MACE-MPA-0 (machine-learned potential) gives RbSrLaMoO6 (space group F-43m, no. 216) a unit cell volume (Z = 4) of 640.5 Å³ and a volume per atom of 16.01 Å³.

DFT-PBEsol gives Cd2BiCl (space group P-6m2, no. 187) a unit cell volume (4 atoms) of 126.3 Å³.

DFT-PBEsol predicts that Pt3AgAu (space group P1, no. 1) has a unit cell volume of 233.9 Å³, a number of atoms in the cell of 15 and a volume per atom of 15.60 Å³.

DFT (r2SCAN) predicts that LaPbAlHfO6 (space group F-43m, no. 216) has a unit cell volume of 493.8 Å³ and a number of formula units Z of 4.

r2SCAN+D3(BJ) predicts that C18H12As4 (space group P-1, no. 2) has a unit cell volume (34 atoms) of 446.1 Å³ and a volume per atom of 13.12 Å³.

DFT-PBEsol gives CoNi3Ge2 (space group P3m1, no. 156) a unit cell volume (12 atoms) of 136.1 Å³.

vdW-DF-cx predicts that InSb2Se3 (space group P-3m1, no. 164) has a unit cell volume (12 atoms) of 319.4 Å³.

HSE06+D3 gives C10H5ClSe3 (space group P-1, no. 2) a unit cell volume of 565.1 Å³ and a number of atoms in the cell of 38.

SevenNet-l3i5 (machine-learned potential) predicts that YZr4TiGe4 (space group P4/m, no. 83) has a unit cell volume of 199.9 Å³ and a number of formula units Z of 1.

r2SCAN+rVV10 gives FeIClF (space group P4_2mc, no. 105) a unit cell volume of 183.3 Å³ and a number of formula units Z of 2.

DFT (r2SCAN) predicts that Ca6SnSiO2 (space group P4/mmm, no. 123) has a unit cell volume (10 atoms) of 216.6 Å³.

EAM (force field) predicts that AlZr2Ti (space group P4/mmm, no. 123) has a unit cell volume (4 atoms) of 82.72 Å³.

MACE-MPA-0 (machine-learned potential) gives IrPdCuAl (space group F-43m, no. 216) a unit cell volume of 218.4 Å³ and a number of formula units Z of 4.

DFT (r2SCAN) predicts that SrAlSn (space group P-6m2, no. 187) has a unit cell volume (Z = 1) of 87.88 Å³ and a volume per atom of 29.29 Å³.

HSE06+D3 predicts that GdAgGe (space group P-62m, no. 189) has a unit cell volume of 180.2 Å³ and a number of formula units Z of 3.

DFT (r2SCAN) gives NaLi3Cl3Br (space group Pm-3m, no. 221) a unit cell volume of 153.6 Å³, a number of formula units Z of 1 and a volume per atom of 19.20 Å³.

hybrid DFT (HSE06) gives RuCo2Ni3Al6 (space group Pmm2, no. 25) a unit cell volume of 144.2 Å³ and a number of formula units Z of 1.

DFT (r2SCAN) predicts that HfCoZn3 (space group P21/m) has a unit cell volume of 147.5 Å³ and a number of formula units Z of 2.

SevenNet-l3i5 (machine-learned potential) predicts that MnBC (space group P-6m2) (remark: doubtful: it relaxed to a cell whose proportions differ from the given one's by over 8%) has a unit cell volume (Z = 1) of 23.16 Å³.

hybrid DFT (HSE06) predicts that chalcopyrite MgGeAs2 has a unit cell volume (16 atoms) of 393.8 Å³.

DFT-PBEsol predicts that Pd5As (space group C2/m, no. 12) has a unit cell volume (24 atoms) of 353.0 Å³ and a volume per atom of 14.71 Å³.

r2SCAN+U predicts that NaAc3Co2O9 (space group P321, no. 150) has a unit cell volume (15 atoms) of 182.7 Å³.

r2SCAN+U predicts that Tl2HfF6 (space group Fm-3m, no. 225) has a unit cell volume (36 atoms) of 668.5 Å³.

DFT-PBE gives Ti5Sb2S3 (space group R-3m) a unit cell volume (hexagonal axes) of 520.5 Å³ and a number of formula units Z of 3.

revTPSS predicts that Sc5Si3 (space group P63/mcm) has a unit cell volume of 308.8 Å³ and a number of atoms in the cell of 16.

DFT (r2SCAN) predicts that Ba2ZnTeO6 (space group R-3m, no. 166) has a unit cell volume (hexagonal axes, 60 atoms) of 846.6 Å³ and a volume per atom of 14.11 Å³.

WC gives Pt2AgGa (space group P4/mmm, no. 123) a unit cell volume (Z = 1) of 60.94 Å³.

DFT-PBE gives TmCuAs2 (space group P4/nmm) a unit cell volume of 147.1 Å³, a number of atoms in the cell of 8 and a volume per atom of 18.39 Å³.

MACE-MPA-0 (machine-learned potential) gives YCd4SbO4 (space group P4/mmm, no. 123) a unit cell volume (Z = 1) of 187.1 Å³ and a volume per atom of 18.71 Å³.

TM gives Ni2CuZn4 (space group I4/mmm) a unit cell volume of 182.2 Å³, a number of formula units Z of 2 and a volume per atom of 13.01 Å³.

DFT (r2SCAN) gives Cu3Si3B2 (space group R-3) a unit cell volume (hexagonal axes, 144 atoms) of 1902 Å³.

PET-MAD-S 1.6 (machine-learned potential) gives tetragonal CaTiO3 a unit cell volume (Z = 4) of 223.4 Å³.